Task: estimate the r²SCAN+rVV10 result for NiV2S6 (C2/m).
Answer: computed layer band gap 0.00 eV

Task: estimate the hybrid DFT (HSE06) result for C14H16FeN2O6 (P21/c).
Answer: computed layer band gap 2.76 eV